Simulation summary

Q: What does MACE-MPA-0 (machine-learned potential) give for Mg₃SnO (#221) (in the unit cell of Mg₃GeO)?
A: The lowest Γ-point phonon frequency excluding acoustic modes (imaginary reported as negative) is 164.2 cm-1.

Task: estimate the PBEsol result for SrMgZn₂F₈ (#65) ((001) plane strained biaxially by +0.8%).
Answer: lowest Γ-point phonon frequency excluding acoustic modes (imaginary reported as negative) 36.66 cm-1, ε∞ (isotropic average) 2.322 and polarization-averaged long-wavelength refractive index 1.524

Q: What does r2SCAN give for Cu₂InGaS₄ (#82) (-0.75% [110] uniaxial strain)?
A: The lowest Γ-point phonon frequency excluding acoustic modes (imaginary reported as negative) is 75.77 cm-1.

Task: estimate the MACE-MPA-0 (machine-learned potential) result for Ag2TiSe3 (Imm2) (on the lattice of Ag2SnSe3).
Answer: lowest Γ-point phonon frequency excluding acoustic modes (imaginary reported as negative) 41.04 cm-1

Task: estimate the rVV10 result for InGaSTe (#164) ((0001) plane strained biaxially by -1%).
Answer: lowest Γ-point phonon frequency excluding acoustic modes (imaginary reported as negative) 19.17 cm-1

Task: estimate the SevenNet-0 (machine-learned potential) result for CoRuAu₂ (#119) (in the unit cell of RuRhAu₂).
Answer: lowest Γ-point phonon frequency excluding acoustic modes (imaginary reported as negative) -77.20 cm-1

Q: What does PBEsol give for BaAg₃Pb (#107)?
A: The lowest Γ-point phonon frequency excluding acoustic modes (imaginary reported as negative) is -31.00 cm-1.

Task: estimate the PBEsol result for TaNbAl (#107).
Answer: lowest Γ-point phonon frequency excluding acoustic modes (imaginary reported as negative) 164.6 cm-1, phonon-limited basal-plane resistivity at room temperature 60.69 μΩ cm, phonon-induced electrical resistivity in the c direction at room temperature 39.28 μΩ cm, electron-phonon coupling constant λ 0.714 and electron MFP at room temperature 2.119 nm

Q: What does PBEsol give for LaOs2Zn2C (P4/mmm)?
A: The lowest Γ-point phonon frequency excluding acoustic modes (imaginary reported as negative) is 96.41 cm-1.

Task: estimate the PET-OMat-S+D3(BJ) (machine-learned potential) result for Ba₃HfZrTiO₉ (#156) ((0001) plane strained biaxially by +2%).
Answer: lowest Γ-point phonon frequency excluding acoustic modes (imaginary reported as negative) 67.37 cm-1

Task: estimate the PBEsol result for InSc₂N₃ (#119) (in the unit cell of InGa₂N₃).
Answer: lowest Γ-point phonon frequency excluding acoustic modes (imaginary reported as negative) 90.98 cm-1

Q: What does HSE06 give for ZrCo₂P₂ (#164) (under 4.5 GPa)?
A: The lowest Γ-point phonon frequency excluding acoustic modes (imaginary reported as negative) is 188.7 cm-1.